Formula, Space group, Method, Remark, Result
SnInCu2Pd4, Cmmm, HSE, -, unit cell volume 246.0 Å³; number of formula units Z 2
H5IO3, Pna21, r2SCAN+D4, -, unit cell volume (Z = 4) 515.9 Å³
Bi2Te3, R-3m, MS-B86bl, -, unit cell volume (hexagonal axes) 491.4 Å³; number of formula units Z 3; volume per atom 32.76 Å³
CoNiLa2O6, P21/c, r2SCAN+U, -, unit cell volume 229.6 Å³; number of formula units Z 2
LaZnGa, P63mc, GGA-PBEsol, -, unit cell volume (6 atoms) 133.4 Å³
PdMgBiRbO6, P312, r2SCAN+rVV10, -, unit cell volume (Z = 1) 171.2 Å³
Rb2PdCl4, P4/mmm, GGA-PBE, -, unit cell volume 238.9 Å³; number of atoms in the cell 7
CsNaPuF6, P-31c, r2SCAN+U, -, unit cell volume 400.3 Å³; number of atoms in the cell 18
tetragonal perovskite TiPbO3, -, r²SCAN, doubtful: it relaxed to a cell whose proportions differ from the given one's by over 8%, unit cell volume 64.37 Å³; number of atoms in the cell 5
MgWSe4, C2/c, vdW-DF-cx, -, unit cell volume 601.9 Å³; number of atoms in the cell 24; volume per atom 25.08 Å³
AlIn2PAs2, I-4m2, r²SCAN, -, unit cell volume (Z = 2) 306.8 Å³; volume per atom 25.56 Å³
Ti2ZnO, Cmcm, GGA-PBEsol, -, unit cell volume 196.6 Å³; number of formula units Z 4
MoNbSe4, C2/m, r2SCAN+D3(BJ), -, unit cell volume (24 atoms) 508.2 Å³; volume per atom 21.18 Å³
Nb4N3, Cmmm, HSE, -, unit cell volume (14 atoms) 163.4 Å³; volume per atom 11.67 Å³
Cs2MgS3, Pbcm, r2SCAN+rVV10, -, unit cell volume (24 atoms) 761.0 Å³
CuGePSe, R3m, HSE, -, "unit cell volume (hexagonal axes, Z = 3) 245.5 Å³"
Pt10TiTa, Pmmm, GGA-PBEsol, -, unit cell volume (Z = 1) 181.1 Å³
LiOH, P42, r²SCAN, -, unit cell volume (Z = 4) 97.68 Å³
SrMg(CO3)2, R-3, r²SCAN, -, unit cell volume (hexagonal axes) 343.8 Å³; number of formula units Z 3
Ag3Nb4, P6/mmm, GGA-PBEsol, -, unit cell volume (7 atoms) 120.8 Å³; volume per atom 17.26 Å³
rock salt CdO, -, r²SCAN, -, unit cell volume (8 atoms) 104.2 Å³
FePdSrGe2, F222, GGA-PBEsol, -, unit cell volume 370.9 Å³; number of atoms in the cell 20
GaAl2PtSr2, P-6m2, r²SCAN, -, unit cell volume 154.9 Å³; number of formula units Z 1
Al6RhBa, P4/mmm, GGA-PBEsol, -, unit cell volume (Z = 1) 160.5 Å³